Zr₂TiO₆ (space group P4₂/mnm) by HSE06 => unit-cell volume (Z = 2) 214.0 Å³
CsRbLi2Te2 (space group P4mm) by r2SCAN+D4 => conventional cell volume (6 atoms) 203.1 Å³, volume per atom 33.86 Å³
cobalt (space group Fm3̄m) by r2SCAN => unit cell volume (4 atoms) 43.29 Å³
MgCaTe2 (space group P4/mmm) by r2SCAN => unit-cell volume 118.8 Å³, number of formula units Z 1, volume per atom 29.70 Å³
Ac₂HfO₅ (space group Pnma) by r2SCAN => unit cell volume (32 atoms) 459.5 Å³
CsCoO₂ (space group Ima2) by r2SCAN+U => unit cell volume (16 atoms) 288.3 Å³, volume per atom 18.02 Å³
KAlTe2 (space group Cccm) by PBEsol => unit-cell volume 554.7 Å³, number of atoms in the cell 16
K4F3Br (space group Pmmm) by SevenNet-l3i5 (machine-learned potential) => unit cell volume (8 atoms) 199.1 Å³